{"compound": "LaCuO3", "space_group": "R-3c", "method": "DFT-r2SCAN", "remark": "With all its spins parallel, the crystal lies 90 meV per spin above this order in r2SCAN, which is far less than in the model. So its spins don't follow the model, and none of these values can be relied on", "Neel temperature [K]": 718, "mean field temperature [K]": 930, "Curie Weiss temperature [K]": -781, "magnon bandwidth [meV]": 543, "fastest magnon speed [km/s]": 190}
{"compound": "cubic CsMnF3", "space_group": "Pm-3m", "method": "r2SCAN+U", "Neel temperature [K]": 56, "mean field temperature [K]": 79, "Curie Weiss temperature [K]": -88, "magnon bandwidth [meV]": 8.2, "fastest magnon speed [km/s]": 3.1, "experiment": "CsMnF3 (P63/mmc): Néel temperature = 53.5 K (initial magnetic susceptibility), Curie-Weiss temperature = -91 K"}
{"compound": "HfVSi2O7", "space_group": "C2, No. 5", "method": "r2SCAN+U", "Neel temperature [K]": 3.2, "mean field temperature [K]": 4.6, "Curie Weiss temperature [K]": -2.5, "magnon bandwidth [meV]": 1.0, "fastest magnon speed [km/s]": 0.44, "slowest magnon speed [km/s]": 0.18}
{"compound": "Sr2Fe2O5", "space_group": "Ima2, No. 46", "method": "DFT-r2SCAN", "Neel temperature [K]": 669, "mean field temperature [K]": 1020, "Curie Weiss temperature [K]": -1020, "magnon bandwidth [meV]": 117, "fastest magnon speed [km/s]": 40, "slowest magnon speed [km/s]": 32, "experiment": "Néel temperature = 700 K"}